DFT results

At the DFT (r2SCAN) level, Fe2CuRbO4 in P2_1 shows a magnetic moment of 0.00 μB/formula unit.
At the DFT (r2SCAN) level, barium tetragermanate-type BaSi4O9 in P321 shows a magnetic moment of 0.00 μB/formula unit.
According to DFT (r2SCAN), Rb5NiO2 in Immm has a magnetic moment per formula unit of 1.0 μB.
According to DFT (r2SCAN), Y10Ge3As3 in P-62m has a net magnetic moment per formula unit of 0.00 μB.